DFT results

| Formula | Symmetry | System | Method | Quadrupole splitting (Au) [mm/s] |
|---|---|---|---|---|
| InAu$_2$Mg | Fm$\bar{3}$m | gold-197 Mössbauer spectra | r2SCAN meta-GGA | 0.00 |